First-principles data

Formula & Space group & System & experiment & Theory & Remark & Effective mass of electrons [mₑ] \\
\hline
GaBNP & P3m1, No. 156 & +1.2% biaxial strain in the (0001) plane & - & GGA-PBE & - & 0.22 \\
NbSeI & F$\bar{4}$3m, No. 216 & - & - & r²SCAN & - & 3.05 \\
CdMgTe$_2$ (cadmium magnesium telluride) & R3m, No. 160 & - & - & PBE+D3 & - & 0.11 \\
antimony sulfide & R$\bar{3}$m, No. 166 & 2D slab, 1 layer & - & r2SCAN+D3(BJ) & - & 0.17 \\
zinc-blende AlP & F-43m & +0.8% uniaxial strain along [001] & - & GGA-PBEsol & - & 0.32 \\
K2AgBi & Cmcm & -1.5% uniaxial strain along [100] & - & GLLB-SC & - & 0.21 \\
strontium fluoride & Fm$\bar{3}$m, No. 225 & on the lattice of HgF2 & - & r²SCAN & - & 0.53 \\
Al4P3N & P-43m & - & - & GGA-PBEsol & - & 0.22 \\
BN & F-43m & +3% biaxial strain in the (110) plane & - & PBE+D3 & - & 0.39 \\
In$_2$AlN$_3$ (indium aluminum nitride) & P3m1, No. 156 & - & - & LDA & - & 0.08 \\
Mg4H3F5 & Imm2 & - & - & GGA-PBE & - & 0.66 \\
BaGa4As4O13 & I-4 & - & - & r²SCAN & - & 1.22 \\
antifluorite lithium telluride & - & +2.4% uniaxial strain along [111], other dimensions held & - & GLLB-SC & - & 0.37 \\
W$_2$MoO$_9$ (tungsten molybdenum oxide) & Cmmm, No. 65 & - & - & GGA-PBE & doubtful & 0.23 \\
gallium phosphide & - & - & electron mass = 0.25 m_e (n-type, cyclotron mass, B along [100], pulsed-field cyclotron resonance) & PW91 & - & 0.32 \\
YGaN$_2$ (yttrium gallium nitride) & P$\bar{4}$m2, No. 115 & - & - & LDA & - & 0.22 \\
rocksalt magnesium sulfide & - & +1% biaxial strain in the (001) plane & - & GGA-PBEsol & - & 0.35 \\
scandium oxychloride & Pmmn, No. 59 & - & - & r2SCAN+rVV10 & - & 2.03 \\
BaMg$_2$Sb$_2$ (barium magnesium antimonide) & P$\bar{3}$m1, No. 164 & at 1.5 GPa & - & AM05 & - & 0.32 \\
LaAgSe$_2$ (lanthanum silver selenide) & P2$_1$/c, No. 14 & - & - & r²SCAN & - & 0.40 \\
half-Heusler TaFeSb & F$\bar{4}$3m, No. 216 & - & - & WC & - & 0.34 \\
ilmenite-type magnesium metagermanate & - & - & - & LDA & - & 0.34 \\
β-tin monosulfide & - & - & SnS (Pnma): electron mass = 0.45 m_e (density-of-states, approximate) & r²SCAN & - & 0.21 \\
NaReS$_4$ (sodium rhenium sulfide) & I4$_1$/amd, No. 141 & - & - & GGA-PBE & - & 0.69 \\
rocksalt calcium selenide & - & at 2 GPa & - & LDA & - & 0.36 \\
wurtzite CdS & P63mc & - & electron mass = 0.2 m_e (at Γ) & vdW-DF-cx & - & 0.12 \\
Li2CdSnS4 & Pmn21 & - & - & r2SCAN+rVV10 & - & 0.30 \\
GeSiO4 & I-4 & - & - & LDA+U & - & 1.14 \\
PbFCl-type PbFI & - & - & - & rev-vdW-DF2 & - & 0.38 \\
GaAlP$_2$ (gallium aluminum phosphide) & P$\bar{4}$m2, No. 115 & - & - & LDA & doubtful & 0.33 \\
SnBrCl & Pnma & - & - & r2SCAN+rVV10 & - & 0.66 \\
wurtzite boron phosphide & - & +1.6% biaxial strain in the (11-20) plane & unstrained BP (zincblende, F-43m): electron mass = 0.67 m_e (300 K) & LDA & - & 0.34 \\